PBEsol+DMFT at 600 K with a fixed double counting run on Fe₅Pd [P3̄m1, no. 164], double counting: fixed, bands: pbesol, kelvin: 600 finished: percentage of magnetic-ion-derived states at the poorer edge of the DMFT gap Eg, reported as 0 if Eg is zero or set by a wide band = 0.00 %, average long-lived magnetic moment of the Fe atoms from DMFT = 2.20 μ_B
PBEsol+DMFT at 600 K with a fixed double counting run on Y₂Ni₁₂Ge₇ [P6̄, no. 174] finished: percentage of magnetic-ion-derived states at the poorer edge of the DMFT gap Eg, reported as 0 if Eg is zero or set by a wide band = 0.00 %
r2SCAN+DMFT at 600 K with a fixed double counting run on Ni₃Ge₂ [R3̄m, no. 166] finished: percentage of magnetic-ion-derived states at the poorer edge of the DMFT gap Eg, reported as 0 if Eg is zero or set by a wide band = 0.00 %
PBEsol+DMFT at 600 K with a fixed double counting run on ZrFe₅Si₃ [P6₃/m, no. 176], double counting: fixed, bands: pbesol, kelvin: 600 finished: percentage of magnetic-ion-derived states at the poorer edge of the DMFT gap Eg, reported as 0 if Eg is zero or set by a wide band = 0.00 %